Q: What does r2SCAN+rVV10 give for Hg2NaO2Br (space group C2/c, monoclinic)?
A: The cell volume V is 473.3 Å³ and the number of atoms in the cell is 24.

Q: What does PET-OMat-S (machine-learned potential) give for Al3GaAs2N2 (space group Fmm2)?
A: The cell volume V (32 atoms) is 522.2 Å³ and the volume per atom is 16.32 Å³.

Q: What does GGA-PBE give for HfTi2PbS6 (space group P4/mmm, tetragonal)?
A: The cell volume V is 203.4 Å³ and the number of formula units Z is 1.

Task: estimate the r²SCAN result for Cu6TeSe2 (space group C2/c, monoclinic).
Answer: cell volume V (36 atoms) 630.0 Å³